Computed values

| Formula | Symmetry | Case | Functional | Computed band gap [eV] | lab value |
|---|---|---|---|---|---|
| Co2 Fe8 Ge1 Sn1 | I4/mmm, tetragonal | - | HSEsol | 0.00 | - |
| LaCoPN | P4/nmm | - | DFT-HSE06 | 0.00 | - |
| As2 Mg1 O8 Zn2 | P2_1/c, monoclinic | - | DFT-r2SCAN | 3.58 | - |
| Mg2 Pt1 Y1 | Cmcm, orthorhombic | - | DFT-r2SCAN | 0.00 | - |
| As2 Ga1 K2 | P2_1/c, monoclinic | - | DFT-HSE06 | 1.81 | - |
| Au1 Cu1 Hf1 Ti1 (110) | P4mm, tetragonal | film thickness 9.3 Å | HISS | 0.00 | - |
| pyrochlore La2Hf2O7 | Fd-3m | - | GW (G0W0@r²SCAN) | 6.47 | La2Hf2O7 (Fd-3m): band gap 5.6 eV (film, photoconductivity) |
| Bi1 Mg2 Na2 P1 | P4mm, tetragonal | - | DFT-HSE06 | 0.92 | - |
| Al2 B2 Sc3 | Cmmm, orthorhombic | - | DFT-r2SCAN | 0.00 | - |
| Fe2 Mn1 Ti3 | P4/mmm, tetragonal | under 8 GPa pressure | DFT-r2SCAN | 0.00 | - |
| InSnSb | P3m1 | +1.5% uniaxial strain along [0001], other dimensions held | HSEsol+SOC | 0.00 | - |
| cuspidine (Ca4Si2O7F2) | - | - | DFT-HSE06 | 6.45 | - |